DFT results

r2SCAN predicts that SrCaY4O8 (F-43m) has a bulk modulus of 119 GPa.
r2SCAN+U gives GaCrSnO6 (P4_2nm) a bulk modulus of 209 GPa.
r2SCAN+rVV10 predicts that C12H12N4O4Zn (P-1) has a bulk modulus of 13 GPa.
r2SCAN+rVV10 predicts that CsGaP (P2_1/c) has a bulk modulus of 24 GPa.
r2SCAN predicts that Sr2Pt2GaSn3 (Cm) has a bulk modulus of 60 GPa.
r2SCAN gives Li2HfO3 (C2/c) a bulk modulus of 115 GPa.
r2SCAN predicts that Ca5Al (C2/m) has a bulk modulus of 20 GPa.
HSE06 predicts that CoNi3Al8 (Pm-3m) has a bulk modulus of 122 GPa.
r2SCAN predicts that BaMg2V2O8 (I4_1/acd) has a bulk modulus of 93 GPa.
r2SCAN+U predicts that CuGa3V4O16 (P2/m) has a bulk modulus of 108 GPa.
PBEsol predicts that HfZn2Ge (P4/mmm) has a bulk modulus of 116 GPa.
r2SCAN predicts that ZrSe (P6_3/mmc) has a bulk modulus of 125 GPa.
HSE06 predicts that TaRhNi4 (F-43m) has a bulk modulus of 257 GPa.
r2SCAN predicts that ScHfCoZn (P4mm) has a bulk modulus of 108 GPa.
r2SCAN+rVV10 gives 1T-NbSe2 (P-3m1) a bulk modulus of 44 GPa. Experiment gives NbSe2 (P63/mmc) a bulk modulus of 41 GPa.
r2SCAN predicts that Y2Mn2B7C (Pmc2_1) has a bulk modulus of 198 GPa.